First-principles data

According to r2SCAN meta-GGA, TiTa2W3N6 (P3m1) has a cell volume per atom of 10.3 Å^3/atom.
According to r2SCAN+U, CsGaUI6 (P-31c) has a cell volume per atom of 53.8 Å^3/atom.
According to r2SCAN meta-GGA, TiAs (P6_3/mmc) has an epitaxial strain on 4H-SiC(0001) at the optimal symmetry-conserving lattice match of 2.4 %, a minimal coincident interface area (MCIA) with 4H-SiC(0001) at 2% tolerance of 107 Å², an ε_misfit on 4H-SiC(0001) (best simple match with symmetry retained) of 15.5 % and a misfit strain for the best simple match to 4H-SiC(0001) of 15.5 %.
According to r2SCAN meta-GGA, CaCu2O4 (Pmna) (at 300 K) has a κ-weighted median phonon group velocity for transport along the least conductive direction of 2.2 km s⁻¹ and a median lifetime of the phonons responsible for heat conduction along the hardest heat-flow direction of 14 ps.
At the r2SCAN+rVV10 level, a random alloy of Sn0.37Hf0.63Se2 (P-3m1) shows a mean separation between nearest-neighbor tin and selenium atoms of 2.71 Å and a mean separation between nearest-neighbor hafnium and selenium atoms of 2.68 Å.
At the r2SCAN+rVV10 shifted to the HSE06 gap level, Tl2TbBiS4 (P2/m) (remark: 4f levels left out) shows a computed blueshift of the absorption onset from the bandgap of 0.64 eV, an optical absorption edge at 10 μm⁻¹ (direct transitions only) of 2.66 eV, a direct absorption coefficient at 589 nm of 2.7 per μm and an ideal PCE at 0.5 μm absorber thickness (direct transitions only) of 15.5 %.
At the r2SCAN meta-GGA level, BaZn2In2 (I4/mmm) shows an ε′(633 nm) of -6.0 and an imaginary part of the dielectric function at 633 nm of 17.
At the r2SCAN meta-GGA level, LiAlB2O5 (C2/c) shows a per-atom electron population of the occupied Al(3p) states of 0.7, a VBM-referenced center of mass of the occupied Al 3p partial DOS of -3.51 eV, a per-atom electron population of the occupied B(2p) states of 1.1, a VBM-referenced center of mass of the occupied B 2p partial DOS of -4.03 eV, a per-atom electron population of the occupied O(2p) states of 5.0 and a VBM-referenced center of mass of the occupied O 2p partial DOS of -2.41 eV.
At the r2SCAN meta-GGA level, Zr2FePdSb2 (I-42d) (T = 600 K) shows a phonon thermal conductivity along the a axis of 5.0 W/m·K, a lattice thermal conductivity along [010] of 5.0 W/m·K and a lattice part of the thermal conductivity along c of 4.9 W/m·K.
At the derived from diffusion Monte Carlo on cohesion (with LDA's fixed nodes) and from the RPA on formation and cohesion (on r2SCAN's orbitals) level, walstromite (BaCa2Si3O9) shows a cohesive-energy deficit in the random-phase approximation (RPA) of 0.30 eV/atom.
According to r2SCAN meta-GGA, the (010) Nb3C2 surface (Fddd) has a vacuum work function of 3.82 eV.
According to r2SCAN+SOC, Na3Tl2I5 (R-3m) has a valence-band spin-splitting energy of 0.00 meV, a VB spin-splitting coefficient α of 0.00 eV Å, a conduction-electron spin splitting of 0.00 meV and a coefficient α of the linear-in-k spin splitting in the conduction band of 0.00 eV Å.
According to r2SCAN+D3(BJ)-ATM+SOC, the (11-20) CsCdBiBr6 surface (P312) (10.9-Å-thick slab) (remark: doubtful: it includes the strain energy of another functional's geometry) has a surface energy σ of 0.20 J m⁻².
According to r2SCANh, TaCu3Po4 (P-43m) has a cell volume per atom of 28.5 Å^3/atom.
According to r2SCAN+rVV10, PtH2Br4 (P-1) has an energy separation ΔE to the next valence band of 0.20 eV.
At the HSE06+SOC level, BaIrIn4 (Pmma) shows a σ_c/τ (undoped, 300 K) of 170 ×10¹⁸ per Ω m s, a σ_c/τ (undoped, 600 K) of 170 ×10¹⁸ per Ω m s and a σ_c/τ (undoped, 900 K) of 170 ×10¹⁸ per Ω m s.
According to an optimally tuned hybrid (PBE-based), CsTaS3 (P6_3mc) has a tuned short-range exact-exchange admixture of 24.1 % and a spatial spread of the Wannier orbital on which the hybrid functional is tuned of 2.72 Å².
According to r2SCAN+rVV10, KCeHgCl6 (P-31c) has an EFG tensor eigenvalue V_zz for K of 0.094 ×10²¹ V/m², an electric field gradient asymmetry η at the potassium nucleus of 0.00, a K quadrupolar coupling constant C_Q (absolute value) of 0.137 MHz, a highest NQR transition frequency for K of 0.069 MHz, an EFG tensor eigenvalue V_zz for Cl of 6.94 ×10²¹ V/m² and an electric field gradient asymmetry η at the chlorine nucleus of 0.67.
According to r2SCAN+rVV10, BaSr2MgO (P4/mmm) has an average Ba Bader charge of 0.91 e, an average Sr Bader charge of 1.19 e, an average Mg Bader charge of -1.73 e and an average O Bader charge of -1.55 e.
According to DFT (PBEsol), Ge3Pb4C5 (P3m1) has a mean density of states in a window of roughly ±0.4 eV centred on E_F of 0.299 states/eV per atom.
According to r2SCAN meta-GGA, CrNi2Ir (P4/mmm) has an ε′(633 nm) of -2.0 and an imaginary part of the dielectric function at 633 nm of 43.
At the r2SCAN meta-GGA level, LiMg2Pt5 (I4/mmm) shows an unscreened Drude ħω_p of 5.91 eV, a lowest principal unscreened plasma frequency of 5.22 eV, a position of the lowest plasmon resonance of 19.24 eV, a plasmonic figure of merit −ε′/ε″ at 633 nm of 0.27, a solar absorptance α_s (opaque) of 34 % and a T_vis of a 10 nm film of 24 %.
According to r2SCAN meta-GGA, IrHgIn3 (Pm-3m) has an ε′(633 nm) of 19 and an imaginary part of the dielectric function at 633 nm of 12.
At the HSE06+SOC level, holes in Na3AuO2 (P42/mnm) (remark: The holes are so heavy that they may hop rather than move in bands, which the calculation assumes) shows a maximum S²σ/τ at room temperature of 3.6 ×10¹⁰ W/(m K² s), a maximum S²σ/τ at 600 K of 3.9 ×10¹⁰ W/(m K² s) and a maximum S²σ/τ at 900 K of 3.7 ×10¹⁰ W/(m K² s).
According to rVV10, ZrSSe (R-3m) (in the unit cell of PtSSe) has a lowest zone-center optical phonon frequency (negative if imaginary) of 49.27 cm-1.
According to HSE06 hybrid DFT, RbYTe2 (P6_3/mmc) has an ion-clamped dielectric constant of 5.61, a real part of the refractive index of 2.37, a refractive index anisotropy (Δn) of 0.294, a sub-bandgap reflectance of 0.165 and an electronic polarizability volume of 21.3 Å³ per formula unit.
At the DFT-LDA level, a sheet of As5P (Aem2) (1 layer) (remark: doubtful) shows a surface ionization potential (IP) of 3.88 eV.
At the HSE06+SOC level, electrons in scheelite-type CaMoO4 (I41/a) shows a thermoelectric power (TEP) at 900 K with doping of 1e+18 per cubic centimetre of -767 μV/K, a thermoelectric power (TEP) at 900 K with doping of 1e+19 per cubic centimetre of -569 μV/K, a thermoelectric power (TEP) at 900 K with doping of 1e+20 per cubic centimetre of -371 μV/K and a thermoelectric power (TEP) at 900 K with doping of 1e+21 per cubic centimetre of -182 μV/K.
At the r2SCAN+rVV10 level, HgIn4Te3 (P2/c) shows a worst-axis ρ_0λ of 39.2 ×10⁻¹⁶ Ω m².
At the DFT (PBEsol) level, a neutral C interstitial defect in Ir4Co (C2/m) (supercell size: 30 atoms, chemical potential limit: Co-rich) (remark: doubtful: it relaxed to a cell whose proportions differ from the given one's by over 8%) shows a defect formation energy of 1.69 eV.
According to r2SCAN+rVV10, TlHgAsS3 (Cmce) (T = 300 K) has a median MFP of heat-carrying phonons of 11 nm, a median group speed of heat-conducting phonon modes of 1.1 km s⁻¹ and a median lifetime of the phonons responsible for heat conduction of 8.9 ps.
According to DFT-LDA, Cs3TaS4 (I-43m) has a lowest zone-center optical phonon frequency (negative if imaginary) of 33.77 cm-1.